{"formula": "monoclinic Zn3Al", "sg": "C2/m, No. 12", "case": "+2% biaxial strain parallel to (010), zero out-of-plane strain", "xc": "SevenNet-0 (machine-learned potential)", "lowest optical phonon at the zone centre (negative if imaginary) [cm⁻¹]": 49.71}